DFT results

At the r2SCAN+rVV10 level, Ag2CuTaTe4 (210) (P-42m, tetragonal) shows a specific surface energy of 0.6 J/m2.

At the DFT-r2SCAN level, LiZn2AlS4 (110) (I-4, tetragonal) (remark: may be polar) shows a specific surface energy of 0.7 J/m2.

At the DFT-PBEsol level, Nb2Cu (101) (I4/mcm, tetragonal) (7.6 Å film) shows a specific surface energy of 2.5 J/m2.

At the DFT-r2SCAN level, the (010) surface of Mg2Pt3In (Cmmm) shows a specific surface energy of 1.4 J/m2.

At the DFT-r2SCAN level, the (10-11) surface of Sc4SbS3 (P63/mmc) shows a specific surface energy of 0.9 J/m2.

At the MACE-MPA-0 (machine-learned potential) level, Pb2SnS3 (010) (Pmmn, orthorhombic) (18.6 Å film) shows a specific surface energy of 0.2 J/m2.

At the r2SCAN+rVV10 level, Ba4PBiO (100) (I4mm, tetragonal) (10.2 Å film) (remark: doubtful: it includes the strain energy of another functional's geometry) shows a specific surface energy of 0.6 J/m2.

At the r2SCAN+rVV10 level, BaHgSnTe4 (311) (Fdd2, orthorhombic) shows a specific surface energy of 0.4 J/m2.

At the DFT-r2SCAN level, ErTi2Fe9 (01-18) (R-3m, rhombohedral) shows a specific surface energy of 2.3 J/m2.

At the DFT-r2SCAN level, KGa3 (112) (I-4m2, tetragonal) shows a specific surface energy of 0.6 J/m2.

According to DFT-r2SCAN, Ba4BiAuGa6Se10S6 (011) (Pm, monoclinic) has a specific surface energy of 0.2 J/m2.

According to DFT-r2SCAN, NiAs-type titanium monoantimonide (10-12) (P63/mmc, hexagonal) (top layer Sb, then 2 Ti) has a specific surface energy of 1.1 J/m2.

At the DFT-r2SCAN level, KSrTiRuO6 (101) (Pmmm, orthorhombic) shows a specific surface energy of 1.1 J/m2.

According to DFT-PBEsol, AuCuIn4 (101) (P4/mmm, tetragonal) (7.4 Å film) has a specific surface energy of 0.7 J/m2.

At the HISS level, Ca2SnTe3 (11-20) (P-3m1, trigonal) (6.7 Å film) (remark: doubtful: it includes the strain energy of another functional's geometry) shows a specific surface energy of 0.6 J/m2.

At the DFT-r2SCAN level, beta-strontium orthosilicate (110) shows a specific surface energy of 1.0 J/m2.

According to r2SCAN+rVV10, C12H24INaO6 (11-20) (R-3, rhombohedral) (top layer a half-occupied layer of H6C2, then C) has a specific surface energy of 0.2 J/m2.

According to DFT-r2SCAN, Y4O3N2 (132) (Cmcm, orthorhombic) (remark: perhaps lowered by a distortion) has a specific surface energy of 1.2 J/m2.

According to r2SCAN+D4, TeS (11-20) (P3121, trigonal) has a specific surface energy of 0.2 J/m2.

At the DFT-r2SCAN level, the (011) surface of Tl2TiTa2WO11 (C2/c) shows a specific surface energy of 0.7 J/m2.

According to DFT-r2SCAN, the (001) surface of BaY2O4 (Pnma) (ending in O over O and Ba) has a specific surface energy of 0.9 J/m2.

At the DFT-PBEsol level, SrPd2Si2 (100) (I4/mmm, tetragonal) (4.3 Å film) shows a specific surface energy of 1.2 J/m2.

At the DFT-PBEsol level, the (100) surface of Cu2CdSiS4 (I-42m) (13.5 Å film) shows a specific surface energy of 0.9 J/m2.

At the DFT-PBEsol level, iron tetraboride (10-10) (P63/mmc, hexagonal) (9.9 Å film) shows a specific surface energy of 2.6 J/m2.